Calculated properties

r2SCAN meta-GGA predicts that Ag2GaBS4 [I-4] has a hole Fröhlich coupling constant of 0.85 and a Frohlich parameter (electron) of 0.41. r2SCAN meta-GGA predicts that SrCa₂O₃ [P3̄m1] has a hole Fröhlich coupling constant of 3.9 and a Frohlich parameter (electron) of 2.4.